Computed values

## AlGeS (space group R$\bar{3}$m), absolute temperature 600 K
r2SCAN+rVV10 results
κ-weighted median phonon group velocity for transport along the most conductive direction: 2.5 km s⁻¹
median τ of heat-carrying phonons along the κ$_{max}$ direction: 10 ps

## gallium sesquisulfide (space group Cmc2$_1$), absolute temperature 300 K
r2SCAN+rVV10 results
median group speed of heat-carrying modes in the direction of poorest heat conduction: 1.8 km s⁻¹
median relaxation time τ of the heat carriers in the most thermally resistive direction: 43 ps

## ferric phosphite (space group P6$_3$/m), absolute temperature 600 K
r2SCAN+U results
median group speed of heat-carrying modes in the direction of poorest heat conduction: 1.6 km s⁻¹

## InP$_3$Sr$_3$ (space group Pnma), absolute temperature 300 K
r2SCAN+rVV10 results
κ-weighted median phonon group velocity for transport along the most conductive direction: 1.5 km s⁻¹
median τ of heat-carrying phonons along the κ$_{max}$ direction: 9.3 ps